## tetragonal NpFe2Si2 (I4/mmm), +4.5% biaxial strain in the (001) plane, other dimensions held
LDA (VWN) results
total magnetic moment per atom: 0.00 μ_B/atom

## CaCo3Rh4O12 (Im-3)
r²SCAN+U results
total magnetic moment per atom: 0.00 μ_B/atom

## tetragonal CdFeI4 (I-4)
r²SCAN+U+rVV10 results
total magnetic moment per atom: 0.00 μ_B/atom

## cubic antimony (Sb) (Im-3m)
r²SCAN+rVV10 results
total magnetic moment per atom: 0.00 μ_B/atom

## defect pyrochlore Pb4Ru4O13
DFT-r2SCAN results
total magnetic moment per atom: 0.00 μ_B/atom

## tetragonal V8Tc (I4/mmm)
DFT-r2SCAN results
total magnetic moment per atom: 0.00 μ_B/atom

## monoclinic Al2Si2O7 (C2/c)
DFT-HSE06 results
total magnetic moment per atom: 0.00 μ_B/atom

## rhombohedral uranium monobismuthide (UBi) (R-3m)
r²SCAN+rVV10 results
total magnetic moment per atom: 1.47 μ_B/atom

## LiMgCuGa (P63mc)
DFT-r2SCAN results
total magnetic moment per atom: 0.00 μ_B/atom

## α-lead(IV) oxide (Pbcn)
DFT-r2SCAN results
total magnetic moment per atom: 0.00 μ_B/atom

## BaNiF4 (Cmc21)
DFT-r2SCAN results
total magnetic moment per atom: 0.00 μ_B/atom

## Co3Ga (I4/mmm)
PBEsol+SOC results
total magnetic moment per atom: 0.92 μ_B/atom

## monoclinic Ac5Mo2O12 (C2/m)
r²SCAN+U results
total magnetic moment per atom: 0.00 μ_B/atom

## orthorhombic ScFeIr (Imma)
DFT-r2SCAN results
total magnetic moment per atom: 0.85 μ_B/atom

## AgCuMn2O4 (P-6m2)
optB86b-vdW results
remark: not the ground state
total magnetic moment per atom: 1.00 μ_B/atom

## cubic Bi2In2O7 (Fd-3m)
DFT-r2SCAN results
remark: the magnetic order is undecided
total magnetic moment per atom: 0.05 μ_B/atom

## hexagonal LaAuO2 (P6_3/mmc)
DFT-r2SCAN results
total magnetic moment per atom: 0.00 μ_B/atom

## La2Co2P2N (C2/m)
DFT-r2SCAN results
total magnetic moment per atom: 0.38 μ_B/atom

## orthorhombic Sc12Ni5In (Immm)
DFT-r2SCAN results
total magnetic moment per atom: 0.00 μ_B/atom

## CuPt-ordered InAs0.5P0.5
DFT-HSE06 results
total magnetic moment per atom: 0.00 μ_B/atom

## cubic VPt3 (Pm-3m), -2% uniaxial strain along [111]
r²SCAN+SOC results
remark: doubtful
total magnetic moment per atom: 0.34 μ_B/atom
expt.: unstrained VPt3 (Cu3Au type, Pm-3m): saturation moment per atom 0.0253 μB (atomically ordered)

## cubic Ba2LaOsO6 (Fm-3m)
DFT-r2SCAN results
total magnetic moment per atom: 0.00 μ_B/atom

## Ba3Cr2O8 (R-3m), +0.75% biaxial strain in the (10-10) plane
DFT-PBEsol results
total magnetic moment per atom: 0.15 μ_B/atom

## trigonal Li5GeS2 (P-3m1)
r²SCANh results
total magnetic moment per atom: 0.00 μ_B/atom

## AgAu2AsS4 (I-42m)
DFT-r2SCAN results
total magnetic moment per atom: 0.00 μ_B/atom

## trigonal TiSnVS6 (P-31c)
DFT (LDA) results
total magnetic moment per atom: 0.05 μ_B/atom

## A15 Ta3Sb
DFT-r2SCAN results
total magnetic moment per atom: 0.00 μ_B/atom

## FeTa2Se5 (Cmcm)
r²SCAN+rVV10 results
total magnetic moment per atom: 0.00 μ_B/atom

## Zr4C2SF2 (R3m)
DFT-r2SCAN results
total magnetic moment per atom: 0.00 μ_B/atom

## tetragonal Fe2Ni9Al (P4/mmm)
DFT-r2SCAN results
total magnetic moment per atom: 0.97 μ_B/atom

## monoclinic K2AuCoO4 (Pm)
r²SCANh results
total magnetic moment per atom: 0.00 μ_B/atom

## monoclinic CaMg14Co (Pm)
DFT-r2SCAN results
total magnetic moment per atom: 0.10 μ_B/atom